Q: What does MACE-MPA-0 (machine-learned potential) give for As₂Nb (C2/m)?
A: The unit-cell volume is 216.9 Å³ and the number of atoms in the cell is 12.

Q: What does vdW-DF give for AlBiCl₆ (P312)?
A: The unit-cell volume (Z = 1) is 224.5 Å³.

Task: estimate the vdW-DF-cx result for Mg2Ge2PBi2As (C2).
Answer: unit-cell volume 459.5 Å³, number of atoms in the cell 16 and volume per atom 28.72 Å³

Task: estimate the PET-MAD-S 1.6+D3(BJ) (machine-learned potential) result for InN₄Sc₃ (C2/c).
Answer: unit-cell volume 368.2 Å³ and number of formula units Z 4

Q: What does r²SCAN+U give for Co₂F₃O (P2₁)?
A: The unit-cell volume is 132.4 Å³, the number of atoms in the cell is 12 and the volume per atom is 11.03 Å³.

Task: estimate the r²SCAN result for CdO₆SiTe (P312).
Answer: unit-cell volume 102.5 Å³ and number of atoms in the cell 9

Task: estimate the r²SCAN result for Zr3O (R-3c).
Answer: unit-cell volume (hexagonal axes) 431.8 Å³ and number of formula units Z 6

Q: What does HSE06 give for AlAu₄Ba₂GaGe₂ (C222)?
A: The unit-cell volume is 464.8 Å³ and the number of formula units Z is 2.

Task: estimate the r²SCAN result for M-ErO₄Ta.
Answer: unit-cell volume (Z = 4) 287.0 Å³ and volume per atom 11.96 Å³

Task: estimate the PBEsol result for zinc-blende GaSb (F-43m).
Answer: unit-cell volume (8 atoms) 228.3 Å³

Q: What does LDA give for AlBN2 (P-4m2)?
A: The unit-cell volume (Z = 1) is 31.66 Å³.

Task: estimate the PBEsol result for Sr2MoWO6 (P-1).
Answer: unit-cell volume 124.1 Å³, number of formula units Z 1 and volume per atom 12.41 Å³

Q: What does PBE give for Cr₄S₈Si (F4̄3m)?
A: The unit-cell volume is 827.8 Å³, the number of formula units Z is 4 and the volume per atom is 15.92 Å³.

Task: estimate the PBE+D3(BJ) result for S₇TeW₄ (Cm).
Answer: unit-cell volume 443.0 Å³, number of atoms in the cell 24 and volume per atom 18.46 Å³

Q: What does HSE06 give for chalcopyrite AlCuS₂?
A: The unit-cell volume is 298.3 Å³ and the number of formula units Z is 4.

Task: estimate the HSEsol result for PdAu4 (Immm).
Answer: unit-cell volume (10 atoms) 164.2 Å³